1. In4 N5 Y1 (Pnma): r2SCAN net magnetic moment μ 0.0 Bohr magnetons per atom
2. Al1 Co1 Cu1 Mn1 (F-43m): PBEsol net magnetic moment μ 1.0 Bohr magnetons per atom
3. B2 Ru5 V2 Zr1 (P4/mbm): r2SCAN net magnetic moment μ 0.0 Bohr magnetons per atom
4. Ag1 Al15 As8 Bi8 (C2): r2SCAN+rVV10 net magnetic moment μ 0.0 Bohr magnetons per atom
5. NiSeCl (Pmmn): r2SCAN+rVV10 net magnetic moment μ 0.0 Bohr magnetons per atom
6. As1 Eu1 Li1 S3 (P2_1/c): r2SCAN net magnetic moment μ 1.2 Bohr magnetons per atom
7. Al1 Co1 Pt1 Rh1 (Pmmm), all spins aligned parallel: vdW-DF2 (remark: doubtful: it relaxed to a cell whose proportions differ from the given one's by over 8%) net magnetic moment μ 0.6 Bohr magnetons per atom
8. Ta1 W8 (I4/mmm): vdW-DF-cx net magnetic moment μ 0.0 Bohr magnetons per atom
9. B2 Ba1 F2 N2 (P-3): r2SCAN+rVV10 net magnetic moment μ 0.0 Bohr magnetons per atom
10. Ba2FeLi (R3m): r2SCAN net magnetic moment μ 0.0 Bohr magnetons per atom
11. Cl6 Pu1 Sc1 (C2/m): r2SCAN+rVV10 net magnetic moment μ 0.6 Bohr magnetons per atom
12. In1 Ni6 Te2 (I4mm): r2SCAN net magnetic moment μ 0.0 Bohr magnetons per atom
13. Al7 In24 P32 Sb1 (P-43m): r2SCANh net magnetic moment μ 0.0 Bohr magnetons per atom
14. O6 Ti2 W1 (Pnnm): r2SCAN+U net magnetic moment μ 0.0 Bohr magnetons per atom
15. SmBiAl2Mo2O12 (P21): r2SCAN+U (remark: 4f moments left out) net magnetic moment μ 0.0 Bohr magnetons per atom
16. Fe1 Ga2 Nb2 (P4/mbm): r2SCAN+SOC net magnetic moment μ 0.5 Bohr magnetons per atom